Simulation summary

Formula  Symmetry  Case  Functional  Result
Sn₂Au₃Ti₄  No. 12  -  r²SCAN  shortest Au–Au distance 2.85 Å; nearest-neighbour Ti–Au distance 2.87 Å; nearest-neighbour Au–Sn distance 2.90 Å
Gd₃La₁₃O₂₃  No. 156  (011̄2) face  r²SCAN  surface energy σ 0.83 J m-2
Mo₂FeCsO₈  No. 147  -  r²SCAN+U and HSE06  ν of the strongest IR band 792 cm⁻¹; band strength A of the most intense IR absorption 6555 km/mol; total infrared absorption intensity 11016 km/mol; maximum polar LO phonon wavenumber 964 cm⁻¹
AgRhSrAs  No. 129  -  r²SCAN  interband imaginary permittivity ε″ at 3 eV 6.9; interband imaginary permittivity ε″ at 5 eV 4.6